Calculated properties

Compound, Case, Theory, Maximum first-shell W–neighbour separation r_max [Å], Relative change in the (100) interplanar spacing [%]
double perovskite tricalcium tungstate, +0.5% biaxial strain in the (100) plane, HSE06, 1.933, -0.359